Computed values

compound  symmetry  theory  result
Pd4Ag4Au5  I4/m  r2SCAN meta-GGA  color coordinate L* 82; CIELAB a* 1; b* value 6; C*ab 6
PtSiSb  Pbca  r2SCAN with spin-orbit coupling  E_inv (r2SCAN, negative for inverted bands) 0.45 eV